At the r²SCAN level, Pd₆RuNb₂ (space group #12) shows a Nb–Ru nearest-neighbor distance of 2.65 Å, a Nb–Pd nearest-neighbor distance of 2.66 Å and a minimum Pd–Pd interatomic distance of 2.70 Å.